Computed values

With r²SCAN+U shifted to the HSE06 gap, we obtain for V(CO3)2 (space group I-42d) a long-wavelength limit of the optical refractive index n∞ of 1.95, a high-frequency relative permittivity of 3.79, a refractive index at a wavelength of 589 nm of 2.06, an optical anisotropy Δn in the long-wavelength limit of 0.166, a birefringence Δn at 589 nm of 0.200 and an energy at which direct absorption first reaches 1 per micrometre of 2.55 eV.